Computed values

compound  symmetry  theory  volume of the unit cell [Å³]  number of formula units Z  volume per atom [Å³]
Ti<sub>4</sub>InAlN<sub>2</sub>  No. 187  r²SCAN  109.5  1  13.69